A15 V3Pt in Pm-3n; DFT (r2SCAN) (remark: metallic, and in good metals electrons carry most of the heat); ratio of bulk to shear moduli (K/G): 1.88; longitudinal sound velocity: 5.88 km/s; transverse speed of sound: 3.28 km/s; average sound velocity: 3.65 km/s; T$_{D}$: 453 K; κ$_{L}$,min: 1.2 W/m-K
C$_{12}$H$_{12}$Cl$_{3}$N$_{2}$Sb in P$\bar{1}$; r2SCAN+rVV10; ratio of bulk to shear moduli (K/G): 2.83; longitudinal sound velocity: 3.55 km/s; transverse speed of sound: 1.74 km/s; average sound velocity: 1.96 km/s; T$_{D}$: 256 K; κ$_{L}$,min: 0.76 W/m-K